{"formula": "BN", "sg": "P63/mmc", "xc": "PBE+rVV10L", "volume of the conventional unit cell (4 atoms) [Å³]": 21.68, "volume per atom [Å³]": 5.421}
{"formula": "Zr8C4N3", "sg": "C2/m", "xc": "r2SCAN", "volume of the conventional unit cell (Z = 2) [Å³]": 404.4}
{"formula": "In5P4Sb", "sg": "Cm", "xc": "LDA", "volume of the conventional unit cell [Å³]": 529.3, "number of formula units Z": 2}
{"formula": "FeCoPdNi", "sg": "Pmmm", "xc": "PET-OMat-S (machine-learned potential)", "volume of the conventional unit cell (4 atoms) [Å³]": 49.20}